Calculated properties

Al2TaNbO8 in Immm, orthorhombic / HSE06 hybrid DFT (remark: doubtful: it includes the strain energy of another functional's geometry) / mixing energy relative to AlNbO4 and AlTaO4 in the Cmmm structure: 0.238 meV atom⁻¹